r2SCAN meta-GGA gives Pt4Sb3As [#187] an interband ε2 (0.5 eV) of 89, an interband ε2 (0.75 eV) of 56, an interband ε2 (1 eV) of 43, an interband ε2 (1.25 eV) of 38, an interband ε2 (1.5 eV) of 32 and an interband ε2 (2 eV) of 16.

DFT (PBEsol) predicts that a neutral Ni vacancy in KNa2NiO2 [I4/mmm] (30-atom cell, from the pure elements) has a formation energy of 1.00 eV.

r2SCAN+rVV10 gives BaPdPtBi2 [#11] a nearest neighbours (Pd–Bi) of 2.75 Å, a nearest neighbours (Pt–Bi) of 2.76 Å and a nearest neighbours (Ba–Pd) of 3.32 Å.

r2SCAN meta-GGA gives a neutral Cr vacancy (VCr) in LaCrGe3 [#194] (Cr-rich) a formation energy of 0.65 eV.